Calculated properties

## IrSCl (#156)
MACE-MPA-0+D3(BJ) (machine-learned potential) results
unit cell volume: 63.53 Å³
number of formula units Z: 1

## HfSe3 (P21/m)
rev-vdW-DF2 results
unit cell volume: 187.1 Å³
number of formula units Z: 2
volume per atom: 23.39 Å³

## PbLa2O4 (#63)
r2SCAN results
unit cell volume: 500.7 Å³
number of formula units Z: 4
volume per atom: 17.88 Å³

## NbMoS2Se2 (#156)
GFN1-xTB (tight binding) results
remark: doubtful: it relaxed to a cell whose proportions differ from the given one's by over 8%
unit cell volume (12 atoms): 210.9 Å³

## Cs3OsCl7 (#127)
r2SCAN+rVV10 results
unit cell volume (Z = 2): 693.7 Å³

## Cd2GeTe4 (#82)
HSE06 results
unit cell volume (14 atoms): 472.7 Å³
volume per atom: 33.76 Å³

## CdZrO2Br2 (#99)
LDA results
unit cell volume (6 atoms): 107.8 Å³

## Y2Cu2Te (#187)
r2SCAN results
unit cell volume (5 atoms): 115.8 Å³

## CdZnSe2 (P3m1)
PBEsol results
unit cell volume: 100.4 Å³
number of formula units Z: 1

## Sc16CrGe15O56 (#166)
r2SCAN results
unit cell volume (hexagonal axes, 264 atoms): 2664 Å³

## TiMoSi6C8 (R3m)
PET-OMat-S (machine-learned potential) results
unit cell volume (hexagonal axes, Z = 3): 533.8 Å³

## ErFe9Si4 (#140)
PBE results
unit cell volume (56 atoms): 683.8 Å³
volume per atom: 12.21 Å³

## BaLaZn2Si2 (#12)
SOGGA results
unit cell volume (12 atoms): 281.6 Å³

## Ba3Pd2Ag2 (Immm)
PBEsol results
unit cell volume (14 atoms): 403.6 Å³

## MgTi4S8 (#12)
r2SCAN results
unit cell volume: 501.0 Å³
number of formula units Z: 2

## CuAsO4 (#82)
r2SCAN results
unit cell volume (Z = 2): 152.9 Å³

## Rh7Ga (#225)
r2SCAN results
unit cell volume: 439.0 Å³
number of atoms in the cell: 32
volume per atom: 13.72 Å³

## CaMg2Au2 (#139)
PET-MAD-S 1.6 (machine-learned potential) results
unit cell volume: 223.5 Å³
number of atoms in the cell: 10
volume per atom: 22.35 Å³

## SrAlTcO5 (#15)
r2SCAN results
unit cell volume: 409.9 Å³
number of atoms in the cell: 32

## baddeleyite-type lutetium oxyfluoride
r2SCAN results
unit cell volume (Z = 4): 159.6 Å³

## tricalcium uranate (#14)
r2SCAN results
unit cell volume: 282.4 Å³
number of atoms in the cell: 20

## BaLu2O4 (#227)
MACE-MPA-0 (machine-learned potential) results
unit cell volume (56 atoms): 941.7 Å³

## B2 RhIn
PBE results
unit cell volume: 33.92 Å³
number of formula units Z: 1

## Zr3Si5C8 (#156)
MACE-MPA-0 (machine-learned potential) results
unit cell volume (16 atoms): 202.6 Å³

## CuIn2AsTe2 (#119)
PET-OMAD-S (machine-learned potential) results
unit cell volume: 351.1 Å³
number of formula units Z: 2

## Pt3RhCu2Al6 (#107)
r2SCAN results
unit cell volume: 330.3 Å³
number of atoms in the cell: 24

## Rb2VF4 (I4/mmm)
PET-OMat-S (machine-learned potential) results
unit cell volume: 255.6 Å³
number of formula units Z: 2

## Sc3Sb2Se (C2/m)
r2SCAN results
unit cell volume (24 atoms): 570.2 Å³
volume per atom: 23.76 Å³

## NaLa3O4 (#221)
r2SCAN results
unit cell volume (8 atoms): 130.1 Å³
volume per atom: 16.26 Å³

## monoclinic calcium carbide-III
HSE06 results
unit cell volume (Z = 4): 194.7 Å³
volume per atom: 16.23 Å³

## SnZnTe2 (#187)
LDA results
unit cell volume (8 atoms): 264.8 Å³

## Pb2ZnSnTe4 (#160)
PBEsol results
unit cell volume (hexagonal axes): 719.2 Å³
number of atoms in the cell: 24